{"compound": "Cs2Bi2O5", "space_group": "Imma", "method": "r2SCAN meta-GGA", "V/N [Å3/atom]": 19}
{"compound": "Pt2ZnAl2", "space_group": "P-3m1, #164", "method": "r2SCAN meta-GGA", "reflectance dip wavelength [nm]": 610, "reflectance at the local minimum of the reflection spectrum [%]": 44}
{"compound": "In3Ta3O6(BO3)2", "space_group": "P-62m, #189", "method": "r2SCAN meta-GGA", "formation energy [eV/atom]": -2.4}
{"compound": "PdCu2Zn5", "space_group": "I4/mmm", "method": "r2SCAN meta-GGA", "lightness (L*)": 83, "redness (a*)": 3, "CIE b*": 7, "CIELAB chroma": 8}